{"compound": "orthorhombic Ba2CrSe3", "space_group": "Pnma", "method": "r2SCAN+rVV10", "energy above the convex hull [meV/atom]": 69, "cohesion energy [eV atom⁻¹]": 4.49, "D(EF) [per eV per atom]": 0.44, "unrenormalised electronic heat capacity coefficient [mJ/(mol K²)]": 6.30, "density ρ [g/cm3]": 5.23}
{"compound": "orthorhombic Ir2La2Zn", "space_group": "Immm", "method": "r2SCAN", "energy above the convex hull [meV/atom]": 11, "cohesion energy [eV atom⁻¹]": 5.44, "D(EF) [per eV per atom]": 0.65, "unrenormalised electronic heat capacity coefficient [mJ/(mol K²)]": 7.65, "density ρ [g/cm3]": 10.97, "SOC-corrected formation energy [eV atom⁻¹]": -0.705}
{"compound": "hexagonal Ga2Ni3Tb", "space_group": "P6/mmm", "method": "r2SCAN", "energy above the convex hull [meV/atom]": 11, "D(EF) [per eV per atom]": 0.47, "unrenormalised electronic heat capacity coefficient [mJ/(mol K²)]": 6.66, "density ρ [g/cm3]": 8.95}
{"compound": "tetragonal Ni9ScSn2", "space_group": "P4/mmm", "method": "r2SCAN", "energy above the convex hull [meV/atom]": 28, "cohesion energy [eV atom⁻¹]": 4.58, "D(EF) [per eV per atom]": 0.61, "unrenormalised electronic heat capacity coefficient [mJ/(mol K²)]": 17.2, "density ρ [g/cm3]": 8.98, "SOC-corrected formation energy [eV atom⁻¹]": -0.206}
{"compound": "Ac3Zn2CoO9", "space_group": "P-3m1", "method": "r2SCAN+U", "energy above the convex hull [meV/atom]": 31, "D(EF) [per eV per atom]": 0.10, "unrenormalised electronic heat capacity coefficient [mJ/(mol K²)]": 3.6, "density ρ [g/cm3]": 9.19, "SOC-corrected formation energy [eV atom⁻¹]": -2.560}
{"compound": "hexagonal ReTc", "space_group": "P-6m2", "method": "r2SCAN", "energy above the convex hull [meV/atom]": 2, "cohesion energy [eV atom⁻¹]": 6.90, "D(EF) [per eV per atom]": 0.81, "unrenormalised electronic heat capacity coefficient [mJ/(mol K²)]": 3.80, "density ρ [g/cm3]": 16.32, "SOC-corrected formation energy [eV atom⁻¹]": 0.003}
{"compound": "tetragonal Co4Zn3", "space_group": "I4/mmm", "method": "r2SCAN", "energy above the convex hull [meV/atom]": 58, "cohesion energy [eV atom⁻¹]": 3.32, "D(EF) [per eV per atom]": 0.50, "unrenormalised electronic heat capacity coefficient [mJ/(mol K²)]": 8.19, "density ρ [g/cm3]": 8.62}
{"compound": "tetragonal LaMn12", "space_group": "I-4m2", "method": "r2SCAN", "energy above the convex hull [meV/atom]": 17, "cohesion energy [eV atom⁻¹]": 3.28, "D(EF) [per eV per atom]": 0.48, "unrenormalised electronic heat capacity coefficient [mJ/(mol K²)]": 14.7, "density ρ [g/cm3]": 6.11}
{"compound": "orthorhombic PdTi3V", "space_group": "Ima2", "method": "r2SCAN", "energy above the convex hull [meV/atom]": 75, "cohesion energy [eV atom⁻¹]": 4.77, "D(EF) [per eV per atom]": 0.83, "unrenormalised electronic heat capacity coefficient [mJ/(mol K²)]": 9.75, "density ρ [g/cm3]": 6.20}
{"compound": "rhombohedral Ga2Rh3Ti3", "space_group": "R3m", "method": "r2SCAN", "energy above the convex hull [meV/atom]": 15, "cohesion energy [eV atom⁻¹]": 5.32, "D(EF) [per eV per atom]": 0.15, "unrenormalised electronic heat capacity coefficient [mJ/(mol K²)]": 2.80, "density ρ [g/cm3]": 8.49}
{"compound": "Ca2Ni4SnSb3", "space_group": "P-4m2", "method": "r2SCAN", "energy above the convex hull [meV/atom]": 25, "cohesion energy [eV atom⁻¹]": 3.90, "D(EF) [per eV per atom]": 0.50, "unrenormalised electronic heat capacity coefficient [mJ/(mol K²)]": 11.9, "density ρ [g/cm3]": 6.78, "SOC-corrected formation energy [eV atom⁻¹]": -0.526}
{"compound": "hexagonal AlIn2Zr6", "space_group": "P-62m", "method": "r2SCAN", "energy above the convex hull [meV/atom]": 79, "cohesion energy [eV atom⁻¹]": 5.02, "D(EF) [per eV per atom]": 0.95, "unrenormalised electronic heat capacity coefficient [mJ/(mol K²)]": 20.16, "density ρ [g/cm3]": 6.58}
{"compound": "SrMg2SnSi", "space_group": "I4mm", "method": "r2SCAN", "energy above the convex hull [meV/atom]": 38, "cohesion energy [eV atom⁻¹]": 3.05, "D(EF) [per eV per atom]": 0.24, "unrenormalised electronic heat capacity coefficient [mJ/(mol K²)]": 2.80, "density ρ [g/cm3]": 3.72, "SOC-corrected formation energy [eV atom⁻¹]": -0.424}
{"compound": "hexagonal Co2Ga4Hf3", "space_group": "P-6", "method": "r2SCAN", "energy above the convex hull [meV/atom]": 0.0, "cohesion energy [eV atom⁻¹]": 4.96, "D(EF) [per eV per atom]": 0.36, "unrenormalised electronic heat capacity coefficient [mJ/(mol K²)]": 7.56, "density ρ [g/cm3]": 10.96, "SOC-corrected formation energy [eV atom⁻¹]": -0.533}
{"compound": "Ca5La", "space_group": "P-6m2", "method": "r2SCAN", "energy above the convex hull [meV/atom]": 5, "cohesion energy [eV atom⁻¹]": 2.39, "D(EF) [per eV per atom]": 0.46, "unrenormalised electronic heat capacity coefficient [mJ/(mol K²)]": 6.54, "density ρ [g/cm3]": 2.21}
{"compound": "rhombohedral Ag4CaGa2", "space_group": "R-3m", "method": "r2SCAN", "energy above the convex hull [meV/atom]": 98, "cohesion energy [eV atom⁻¹]": 2.91, "D(EF) [per eV per atom]": 0.34, "unrenormalised electronic heat capacity coefficient [mJ/(mol K²)]": 5.60, "density ρ [g/cm3]": 7.35}